Computed values

We ran DFT (r2SCAN) on CaLaAlO4 (No. 107) and found that its hole eff. mass (ab plane) is 1.0 mₑ.

We ran r2SCAN+rVV10 on C8H8Cl2N2 (No. 14) and found that its effective mass of holes at 2° to the a-axis is 4.7 mₑ and its hole effective mass along the b axis is 22 mₑ.

We ran r2SCAN+rVV10 on KZnSb (No. 187) and found that its hole eff. mass (ab plane) is 0.24 mₑ and its m_h* along c is 5.1 mₑ.

We ran r2SCAN+rVV10 on InSbF4 (P21/c) and found that its hole effective mass along the b axis is 2.1 mₑ, its hole eff. mass (10° from ab-plane normal) is 4.7 mₑ and its effective mass of holes at 10° to the a-axis is 11 mₑ.

When Ge2SiAs3 (C2/m) is calculated with r2SCAN+rVV10, the m_h* along a is 0.21 mₑ, the hole effective mass along the b axis is 0.65 mₑ and the effective mass of holes along c* is 3.9 mₑ.

We ran r2SCAN+U on CaCo2O4 (No. 88) and found that its hole eff. mass (ab plane) is 5.3 mₑ and its m_h* along c is 5.5 mₑ.

When InP5 (Pmc21) is calculated with r2SCAN+rVV10, the m_h* along a is 0.51 mₑ, the m_h* along c is 0.78 mₑ and the hole effective mass along the b axis is 1.5 mₑ.

When SbOF3 (No. 19) is calculated with DFT (r2SCAN), the m_h* along a is 7.3 mₑ, the m_h* along c is 16 mₑ and the hole effective mass along the b axis is 21 mₑ.

When Li4CuAl3O8 (No. 166) is calculated with DFT (r2SCAN), the hole eff. mass (ab plane) is 1.4 mₑ and the m_h* along c is 2.9 mₑ.

When Ce3N4 (No. 166) is calculated with DFT (r2SCAN), the hole eff. mass (ab plane) is 0.98 mₑ.

We ran DFT (r2SCAN) on RaLuAgS3 (No. 12) and found that its hole effective mass along the b axis is 0.38 mₑ, its m_h* along c is 0.80 mₑ and its hole effective mass perpendicular to the bc plane is 14 mₑ.

We ran r2SCAN+U on InTaVO6 (No. 15) and found that its hole effective mass along the b axis is 7.0 mₑ, its hole mass 12° off [10−1] is 12 mₑ and its hole mass 21° off [101] is 22 mₑ.

We ran r2SCAN+U on 15R-BaMnO3 (No. 166) and found that its hole eff. mass (ab plane) is 3.7 mₑ and its m_h* along c is 10 mₑ.

We ran r2SCAN+U on La2NiSnO6 (No. 148) and found that its hole eff. mass (ab plane) is 1.2 mₑ and its m_h* along c is 1.0 mₑ.

When YMgScSe4 (No. 74) is calculated with r2SCAN+rVV10, the m_h* along a is 0.73 mₑ, the m_h* along c is 0.93 mₑ and the hole effective mass along the b axis is 1.2 mₑ.

We ran r2SCAN+rVV10 on C6H5OF (No. 4) and found that its hole mass 9° off [101] is 4.1 mₑ, its hole effective mass along the b axis is 12 mₑ and its hole mass 18° off [10−1] is 32 mₑ.